{"compound": "Ta5Co", "space_group": "P4/mmm", "method": "HSE06", "cell volume (6 atoms) [Å³]": 100.2}
{"compound": "tetragonal FLuS", "space_group": "P4/nmm", "method": "Hartree-Fock+SOC", "cell volume (6 atoms) [Å³]": 99.72, "volume per atom [Å³]": 16.62}
{"compound": "cubic CaCl6Cs2Ge", "space_group": "Fm-3m", "method": "PBEsol", "cell volume [Å³]": 1195, "number of formula units Z": 4}
{"compound": "trigonal Cr2MoN4W", "space_group": "P3m1", "method": "PBE", "cell volume [Å³]": 146.6, "number of atoms in the cell": 16}
{"compound": "monoclinic BaCClNS", "space_group": "P21/m", "method": "PBEsol", "cell volume [Å³]": 221.5, "number of atoms in the cell": 10}
{"compound": "tetragonal As4CdGeIn2", "space_group": "I-42m", "method": "PBEsol", "cell volume (16 atoms) [Å³]": 424.1}
{"compound": "orthorhombic NbSi2W", "space_group": "Pmc21", "method": "MACE-MPA-0 (machine-learned potential)", "cell volume (8 atoms) [Å³]": 118.8}
{"compound": "cubic CeHg", "space_group": "Pm-3m", "method": "SOGGA", "cell volume [Å³]": 51.70, "number of atoms in the cell": 2}
{"compound": "tetragonal Ag4Cu2Ni", "space_group": "I4/mmm", "method": "SevenNet-0 (machine-learned potential)", "cell volume [Å³]": 231.6, "number of atoms in the cell": 14}
{"compound": "Pt5Ni4", "space_group": "C2/m", "method": "EAM (force field)", "cell volume [Å³]": 232.5, "number of formula units Z": 2}
{"compound": "tetragonal As4MoTa4", "space_group": "I4/m", "method": "PBEsol", "cell volume (18 atoms) [Å³]": 320.0, "volume per atom [Å³]": 17.78}
{"compound": "cubic AlMo6Rh", "space_group": "Pm-3", "method": "r2SCAN", "cell volume (8 atoms) [Å³]": 121.4, "volume per atom [Å³]": 15.18}